DFT results

HfZrTaNb₅S₁₂ in P1 / LC-ωPBE / conventional cell volume (20 atoms): 420.1 Å³ / volume per atom: 21.00 Å³
Pb₂HfZrS₆ (lead hafnium zirconium sulfide) in Pmc2₁ / PET-OMAD-S+D3(BJ) (machine-learned potential) / cell volume (20 atoms): 427.0 Å³ / volume per atom: 21.35 Å³
AgCuSbTe3 in P21/m / r2SCAN+rVV10 / cell volume: 320.2 Å³ / number of atoms in the cell: 12
BiMnVO₅ (bismuth manganese vanadium oxide) in P-1 / r2SCAN+U / unit cell volume: 226.1 Å³ / number of atoms in the cell: 16 / volume per atom: 14.13 Å³
tetradymite (Bi₂Te₂S) / rev-vdW-DF2 / cell volume (hexagonal axes, 15 atoms): 474.8 Å³
Rb3Pm2SmO6 in C2/m / r²SCAN / unit-cell volume: 441.4 Å³ / number of formula units Z: 2
Pb₃SeTe₂ in I4/mmm / revTPSS / unit cell volume: 392.8 Å³ / number of atoms in the cell: 12 / volume per atom: 32.74 Å³
HgAu₂S₂ (mercury gold sulfide) in C2/m / r2SCAN+rVV10 / cell volume: 238.9 Å³ / number of atoms in the cell: 10
ScZr₄AlN₂ (scandium zirconium aluminum nitride) in P-6m2 / GGA-PBEsol / unit-cell volume: 135.5 Å³ / number of formula units Z: 1
AgCrSeTe in R3m / DFT-LDA / volume of the conventional unit cell (hexagonal axes, 12 atoms): 257.3 Å³
Ag₂GeSiTe₄ in C2 / r²SCAN / unit-cell volume (16 atoms): 516.6 Å³
CuAl2-type Ta₂Ni / MS-PBEl / cell volume V: 183.4 Å³ / number of formula units Z: 4